Calculated properties

[PBEsol] rock-salt lead monoselenide, under 6 GPa (remark: doubtful): average Grüneisen parameter at 300 K = 1.487; vs expt.: PbSe (NaCl type, Fm-3m) at ambient pressure: Grüneisen parameter 1.65
[PBEsol] bcc molybdenum (remark: doubtful): average Grüneisen parameter at 300 K = 1.654; vs expt.: Grüneisen parameter 1.57 (bcc, 298 K, from expansion, compressibility and heat capacity)
[PBEsol] ordered Cs₀.₂₅K₀.₇₅I (Pm3̄m) (remark: doubtful): average Grüneisen parameter at 300 K = 1.697